{"formula": "ordered Mg0.2Zn0.8Te", "sg": "P3m1, No. 156", "xc": "G0W0 from r2SCAN", "calculated Eg (G0W0, target gap for shifting the spectrum) [eV]": 2.64, "quasi-particle gap from single-shot GW [eV]": 2.64}